r²SCAN+rVV10 gives PtGe(001) (Pnma)/Hf3AlN(001) (Cmcm) an ideal work of separation of 3.31 J/m^2, a minimum interfacial distance of 2.43 angstrom and a CPD of 0.73 eV.
r²SCAN+U gives CoRh2IrO8 (P2/m) a density of states at the Fermi level of 0.41 per eV per atom.